tetragonal LiSrN (space group P4$_2$/mmc) by r2SCAN+rVV10 -> density 3.37 g/cm³, energy relative to competing phases -17 meV atom⁻¹, cohesive energy E$_c$ 3.43 eV per atom
orthorhombic ZrSnSe$_3$ (space group Pnma) by r2SCAN+rVV10 -> atomic volume 27 Å³/atom
trigonal CoCuAl$_3$ (space group P3m1) by r2SCAN -> second-order elastic constant C$_{33}$ 302.2 GPa, second-order elastic constant C$_{44}$ 90.68 GPa, directionally averaged bare plasma frequency 4.737 eV, ħω_p,ab 5.130 eV, intraband plasma frequency ω$_p$ (E ∥ c) 3.831 eV, ρ × λ (directional average) 15.65 10⁻¹⁶ Ω m²
Li2BeGeO4 (space group Pmn21) by r2SCAN -> total magnetic moment per atom 0.0 μB per atom
cubic GaCr$_4$S$_8$ (space group F$\bar{4}$3m) by PBE -> density 3.80 g/cm³, energy relative to competing phases 13 meV atom⁻¹, cohesive energy E$_c$ 4.05 eV per atom, electronic density of states at the Fermi level N(E$_F$) 0.72 per eV per atom
hexagonal LuAl$_3$ (space group P6$_3$/mmc) by PET-OMat-S (machine-learned potential) -> atomic volume 19 Å³/atom
RbSbF4 (space group P21/m) by HSE06 -> theoretical energy band gap 5.7 eV
monoclinic NaF$_2$ (space group C2/m) by r2SCAN+rVV10 -> atomic volume 13 Å³/atom